formula & symmetry & functional & result \\
\hline
InGaTe3 & Cmc21 & PET-MAD-S 1.6+D3(BJ) (machine-learned potential) & unit cell volume (Z = 4) 635.7 Å³ \\
Ge$_2$Y$_2$Te$_5$ & P-3m1 & DFT-LDA & unit-cell volume 264.8 Å³; number of atoms in the cell 9; volume per atom 29.42 Å³ \\
LiSrN & R3m & r2SCAN+rVV10 & conventional cell volume (hexagonal axes) 149.2 Å³; number of formula units Z 3 \\
Cs$_2$Rb$_3$KAt$_6$ & Cm & DFT (PBEsol) & volume of the unit cell 1280 Å³; number of atoms in the cell 24 \\